| crystal | symmetry | system | functional | result |
|---|---|---|---|---|
| As1 In3 S3 | No. 8 | 300 K | r2SCAN+rVV10 | lattice contribution to the thermal conductivity parallel to a 2.2 W m⁻¹ K⁻¹; lattice thermal conductivity along the b axis 3.7 W m⁻¹ K⁻¹; phonon thermal conductivity parallel to c 1.7 W m⁻¹ K⁻¹ |
| Gd3 In1 O6 | No. 148 | 300 K | DFT-r2SCAN | lattice contribution to the thermal conductivity parallel to a 11 W m⁻¹ K⁻¹; lattice thermal conductivity along the b axis 11 W m⁻¹ K⁻¹; phonon thermal conductivity parallel to c 9.7 W m⁻¹ K⁻¹ |
| margarosanite (Ca2PbSi3O9) | - | 300 K | DFT-r2SCAN | lattice contribution to the thermal conductivity parallel to a 1.9 W m⁻¹ K⁻¹; lattice thermal conductivity along the b axis 1.9 W m⁻¹ K⁻¹; phonon thermal conductivity parallel to c 1.6 W m⁻¹ K⁻¹ |
| CaRu2O6 | Pnma | at 600 K | DFT-r2SCAN | κL 3.8 W m⁻¹ K⁻¹; isotopically pure κph 3.8 W m⁻¹ K⁻¹; polycrystalline lattice thermal conductivity (100 nm grain size) 3.2 W m⁻¹ K⁻¹; lattice heat diffusivity 1.1 mm²/s; CV 3.31 MJ/(m³ K); heat-capacity-weighted mean anharmonic linewidth relative to frequency (%) 3.3 |
| Al2 Ga1 N3 | No. 9 | 600 K | DFT-r2SCAN | κL 38 W m⁻¹ K⁻¹; isotopically pure κph 39 W m⁻¹ K⁻¹; polycrystalline lattice thermal conductivity (100 nm grain size) 18 W m⁻¹ K⁻¹; lattice heat diffusivity 11 mm²/s; CV 3.38 MJ/(m³ K); heat-capacity-weighted mean anharmonic linewidth relative to frequency (%) 0.68 |
| Ba1 F1 Mg1 Sb1 | No. 129 | 300 K | r2SCAN+rVV10 | lattice contribution to the thermal conductivity parallel to a 5.0 W m⁻¹ K⁻¹; lattice thermal conductivity along the b axis 5.0 W m⁻¹ K⁻¹; phonon thermal conductivity parallel to c 3.1 W m⁻¹ K⁻¹ |
| F1 Ir1 Se2 | No. 160 | 600 K | r2SCAN+rVV10 | κL 4.0 W m⁻¹ K⁻¹; isotopically pure κph 4.0 W m⁻¹ K⁻¹; polycrystalline lattice thermal conductivity (100 nm grain size) 2.8 W m⁻¹ K⁻¹; lattice heat diffusivity 2.0 mm²/s; CV 1.99 MJ/(m³ K); heat-capacity-weighted mean anharmonic linewidth relative to frequency (%) 6.4 |
| Ba1 Cr2 O8 Zn1 | No. 148 | 600 K | DFT-r2SCAN | κL 1.2 W m⁻¹ K⁻¹; isotopically pure κph 1.2 W m⁻¹ K⁻¹; polycrystalline lattice thermal conductivity (100 nm grain size) 1.1 W m⁻¹ K⁻¹; lattice heat diffusivity 0.42 mm²/s; CV 2.80 MJ/(m³ K); heat-capacity-weighted mean anharmonic linewidth relative to frequency (%) 7.6 |
| ordered SnTe0.25S0.75 | No. 6 | 300 K | r2SCAN+rVV10 | lattice contribution to the thermal conductivity parallel to a 0.95 W m⁻¹ K⁻¹; lattice thermal conductivity along the b axis 2.2 W m⁻¹ K⁻¹; phonon thermal conductivity parallel to c 0.57 W m⁻¹ K⁻¹ |
| Br5 Eu2 Rb1 | No. 140 | 300 K | r2SCAN+rVV10 | lattice contribution to the thermal conductivity parallel to a 0.84 W m⁻¹ K⁻¹; lattice thermal conductivity along the b axis 0.84 W m⁻¹ K⁻¹; phonon thermal conductivity parallel to c 0.35 W m⁻¹ K⁻¹ |
| orthorhombic YAlO3 | - | 600 K | DFT-r2SCAN | κL 5.6 W m⁻¹ K⁻¹; isotopically pure κph 5.6 W m⁻¹ K⁻¹; polycrystalline lattice thermal conductivity (100 nm grain size) 4.3 W m⁻¹ K⁻¹; lattice heat diffusivity 1.5 mm²/s; CV 3.72 MJ/(m³ K); heat-capacity-weighted mean anharmonic linewidth relative to frequency (%) 3.4 |
| La3 O6 Y1 | No. 148 | 300 K | DFT-r2SCAN | lattice contribution to the thermal conductivity parallel to a 7.6 W m⁻¹ K⁻¹; lattice thermal conductivity along the b axis 7.6 W m⁻¹ K⁻¹; phonon thermal conductivity parallel to c 6.6 W m⁻¹ K⁻¹ |